NbHf3C4 in Pm-3m by PBEsol → transverse speed of sound in a polycrystal 4.133 km/s, elastic Debye temperature 595.3 K
ZnBeS2 in P-4m2 by PBEsol → transverse speed of sound in a polycrystal 3.669 km/s, elastic Debye temperature 476.7 K